Simulation summary

Calculations on SnGeSi2O8 (Cmm2) with DFT-PBEsol yield a volume of the conventional unit cell of 222.4 Å³ and a number of formula units Z of 2.
Calculations on Sc2CdS4 (Fd-3m) with DFT-PBE yield a volume of the conventional unit cell (56 atoms) of 1269 Å³.
With DFT-PBEsol, we obtain for RuGe₂ (Cmce) a cell volume of 383.3 Å³, a number of formula units Z of 8 and a volume per atom of 15.97 Å³.
Calculations on Pb₁₆MnTi₁₅O₄₈ (Fm3̄m) with r2SCANh yield a unit cell volume (Z = 4) of 3888 Å³.
With DFT (r2SCAN), we obtain for PtGeSb (P213) a unit-cell volume of 248.0 Å³, a number of formula units Z of 4 and a volume per atom of 20.67 Å³.
Calculations on Li₁₃Al₂Si₂ (R3̄m) with DFT-PBE yield a unit cell volume (hexagonal axes) of 809.9 Å³, a number of formula units Z of 3 and a volume per atom of 15.88 Å³.
Calculations on AlB₃N₄ (Pmm2) with PBE+D3(BJ) yield a conventional cell volume of 79.32 Å³ and a number of formula units Z of 1.
Calculations on Nb₂AlC (R3m) with PET-OMat-S (machine-learned potential) yield a conventional cell volume (hexagonal axes, Z = 3) of 177.3 Å³ and a volume per atom of 14.78 Å³.